First-principles data

orthorhombic Sc$_5$Ta intermetallic in Amm2 | r2SCAN (remark: metallic, and in good metals electrons carry most of the heat) | Pugh's ratio B/G 1.93 | speed of longitudinal sound waves 4.95 km s⁻¹ | shear wave velocity 2.74 km s⁻¹ | average sound speed v$_{avg}$ 3.05 km s⁻¹ | Debye characteristic temperature 319 K | κ$_{min}$ 0.72 W m⁻¹ K⁻¹
triclinic C$_{14}$H$_{14}$O$_2$S$_2$ in P$\bar{1}$ | r2SCAN+rVV10 | Pugh's ratio B/G 2.60 | speed of longitudinal sound waves 3.56 km s⁻¹ | shear wave velocity 1.80 km s⁻¹ | average sound speed v$_{avg}$ 2.01 km s⁻¹ | Debye characteristic temperature 281 K | κ$_{min}$ 0.88 W m⁻¹ K⁻¹
triclinic C$_{10}$H$_{12}$ClN$_3$O in P$\bar{1}$ | r2SCAN+rVV10 | Pugh's ratio B/G 2.76 | speed of longitudinal sound waves 3.80 km s⁻¹ | shear wave velocity 1.88 km s⁻¹ | average sound speed v$_{avg}$ 2.11 km s⁻¹ | Debye characteristic temperature 300 K | κ$_{min}$ 0.96 W m⁻¹ K⁻¹
trigonal WMoCr intermetallic in P3m1 | r2SCAN (remark: metallic, and in good metals electrons carry most of the heat) | Pugh's ratio B/G 2.01 | speed of longitudinal sound waves 5.90 km s⁻¹ | shear wave velocity 3.23 km s⁻¹ | average sound speed v$_{avg}$ 3.60 km s⁻¹ | Debye characteristic temperature 440 K | κ$_{min}$ 1.2 W m⁻¹ K⁻¹
rhombohedral Ca$_2$Ni$_{16}$Zn intermetallic in R3m | r2SCAN (remark: metallic, and in good metals electrons carry most of the heat) | Pugh's ratio B/G 1.91 | speed of longitudinal sound waves 5.81 km s⁻¹ | shear wave velocity 3.23 km s⁻¹ | average sound speed v$_{avg}$ 3.59 km s⁻¹ | Debye characteristic temperature 461 K | κ$_{min}$ 1.3 W m⁻¹ K⁻¹
tetragonal FePtAl$_2$ intermetallic in P4/mmm | r2SCAN (remark: metallic, and in good metals electrons carry most of the heat) | Pugh's ratio B/G 2.17 | speed of longitudinal sound waves 5.47 km s⁻¹ | shear wave velocity 2.92 km s⁻¹ | average sound speed v$_{avg}$ 3.26 km s⁻¹ | Debye characteristic temperature 408 K | κ$_{min}$ 1.1 W m⁻¹ K⁻¹
tetragonal InZrTe (indium zirconium telluride) in I4/mmm | r2SCAN (remark: metallic, and in good metals electrons carry most of the heat) | Pugh's ratio B/G 1.75 | speed of longitudinal sound waves 4.44 km s⁻¹ | shear wave velocity 2.53 km s⁻¹ | average sound speed v$_{avg}$ 2.81 km s⁻¹ | Debye characteristic temperature 289 K | κ$_{min}$ 0.63 W m⁻¹ K⁻¹
tetragonal MoRh$_4$Pt$_3$ intermetallic in I4/mmm | r2SCAN (remark: metallic, and in good metals electrons carry most of the heat) | Pugh's ratio B/G 2.10 | speed of longitudinal sound waves 5.38 km s⁻¹ | shear wave velocity 2.91 km s⁻¹ | average sound speed v$_{avg}$ 3.24 km s⁻¹ | Debye characteristic temperature 396 K | κ$_{min}$ 1.0 W m⁻¹ K⁻¹